First-principles data

Crystal & Symmetry & System & Functional & Result & lab value \\
\hline
Cd3SeTe2 & I-4m2 & - & SG4 & maximum zone-centre vibrational frequency of the computational cell 170.6 cm⁻¹ & - \\
tin lead silicide (Sn2PbSi) & R3m & - & r²SCAN & crystal density 6.021 g cm⁻³; avg. NN distance r_NN 2.725 Å; lattice parameter a 4.479 Å; lattice parameter c 45.03 Å; average Pb-site bond length (4 nearest neighbors) 2.877 Å & - \\
intermetallic ZnAl & R-3m & - & r²SCAN & ρ(300 K) 4 uOhm cm & - \\
Cu(OH)F & P21/c & at 300 K & r²SCAN+rVV10 & lattice thermal conductivity along the a axis within a single 100 nm grain 4.1 W/(m·K); phonon thermal conductivity in the b direction inside one 100 nm grain 5.6 W/(m·K); κ_L ∥ c (within one 100 nm grain) 6.6 W/(m·K) & - \\
intermetallic ZrNi2Ga5 & I4/mmm & - & r²SCAN & imaginary part of the interband dielectric function at 3 eV 17; imaginary part of the interband dielectric function at 5 eV 11 & - \\
CoPtGe2Si2 & R-3m & - & PBEsol & DOS within ~0.2 eV of E_F 0.234 states/eV per atom; Voigt–Reuss–Hill shear modulus 40.40 GPa; E_VRH 111.5 GPa; c11 210.3 GPa; c12 107.8 GPa; c13 137.1 GPa & - \\
pyrochlore lanthanum hafnium oxide & - & - & GW (G0W0@r²SCAN) & calculated bandgap energy 6.5 eV & La2Hf2O7 (Fd-3m): band gap = 5.6 eV (film, photoconductivity) \\
Na3SbO3 & I-43m & - & r²SCAN & frequency of the strongest IR mode 579 cm⁻¹; integrated intensity of the strongest infrared absorption band 1169 km/mol; total IR intensity 2528 km/mol; maximum polar LO phonon wavenumber 663 cm⁻¹ & - \\
BeAl2SeS3 & Pnma & - & HSE06+D3 & net magnetization 0.0 μ_B/atom & - \\
Mg7Bi5 & C2/m & - & r²SCAN+rVV10 & unscreened plasma frequency 3.28 eV; Fermi-surface rms average of v_F 9.44 ×10⁵ m/s; ρλ 45.7 ×10⁻¹⁶ Ω m²; lowest plasma frequency ω_p 0.75 eV; largest intraband plasma frequency 5.57 eV; resistivity–mean free path product along the best axis 16.2 ×10⁻¹⁶ Ω m² & - \\
Hf5MnRh4 & P4/mmm & - & r²SCAN & bulk modulus B_0 187 GPa & - \\
CaMg3ScO4N & R3m & - & r²SCAN & net magnetization 0.0 μ_B/atom & - \\
indium tin chromium fluoride (InSnCrF6) & P3 & - & rVV10 & V/N 16 A^3/atom & - \\
antifluorite K2O & Fm-3m & - & r²SCAN & frequency of the strongest IR mode 215 cm⁻¹; integrated intensity of the strongest infrared absorption band 887 km/mol; total IR intensity 887 km/mol; maximum polar LO phonon wavenumber 354 cm⁻¹ & - \\
Mg2NbN3 & C2/c & - & r²SCAN & vib. free energy (50 K) 76 meV/atom; vib. free energy (100 K) 76 meV/atom; vib. free energy (200 K) 70 meV/atom; vib. free energy (298 K) 58 meV/atom; vib. free energy (600 K) -13 meV/atom; vib. free energy (1000 K) -162 meV/atom & - \\
lanthanum cerium oxide (La3CeO6) & R-3 & - & r²SCAN+U & number of 5d electrons per lanthanum atom in filled states 1.2; normalized first moment of the occupied La 5d projected density of states about the VBM -4.81 eV; number of 4f electrons per lanthanum atom in filled states 0.2; normalized first moment of the occupied La 4f projected density of states about the VBM -4.08 eV; number of 5d electrons per cerium atom in filled states 1.2; normalized first moment of the occupied Ce 5d projected density of states about the VBM -4.91 eV & - \\